First-principles data

1. Cd4HgTe5 (Imm2, #44): DFT (PBEsol) cell volume 685.8 Å³, number of atoms in the cell 20
2. ScNbO4 (C2/c, #15): r²SCAN+D3(BJ) cell volume (Z = 4) 260.2 Å³